First-principles data

Calculations on Fe₃Ni₄H [I4/mmm] with DFT-PBEsol yield a mean spin polarisation of a current that phonons alone scatter of 85 %, a largest spin polarisation along any direction of a current that phonons alone scatter of 94 %, a size of the mean spin polarisation of a current that phonons alone scatter of 85 % and a phonon-limited resistivity at 300 K along the best direction of 3.30 μΩ cm.